Ti3Ac4LiO12 (#2); r2SCAN+U; average electron effective mass 2.60 m_e
monoclinic wolframite-type WCuO4 (#13); r2SCAN meta-GGA (remark: not the ground state); wavenumber of the lowest-lying optical phonon at the Brillouin zone centre (negative if imaginary) 98.42 1/cm
MgRuNbO6 (P42nm); r2SCAN meta-GGA; mean atomic spin moment of ruthenium including its induced spin density 2.86 Bohr magnetons
W17O47 (#10), (100) face, top layer O, then O, W and O; r2SCAN meta-GGA; average surface stress (fxx + fyy)/2 (positive in tension) 0.8 N/m
CuGa0.875Al0.125Se2 (#122), random solid solution; r2SCAN meta-GGA; mean first-shell distance R for Al–Se pairs 2.41 Å; mean first-shell distance R for Ga–Se pairs 2.43 Å
C12H14CaN2O8 (#12); r2SCAN+rVV10; EFG tensor eigenvalue Vzz for Ca -0.83 ×10²¹ V/m²; asymmetry parameter of the electric field gradient at Ca 0.62; absolute value of eQV_zz/h at the calcium nucleus 0.821 MHz; highest Ca NQR frequency 0.169 MHz; EFG tensor eigenvalue Vzz for N -7.14 ×10²¹ V/m²; asymmetry parameter of the electric field gradient at N 0.46
Cr4GaAgSe8 (#216); r2SCAN meta-GGA (remark: without LO-TO splitting); highest-frequency Γ mode without LO–TO splitting 297 1/cm
In2CdSe4 (#121); r2SCAN+rVV10; energy above the convex hull 0.0 meV per atom; E_coh 3.20 eV/atom; ρ 5.48 g/cm³ [measured: In2CdSe4 (tetragonal pseudocubic, P-42m): density = 5.54 g/cm³]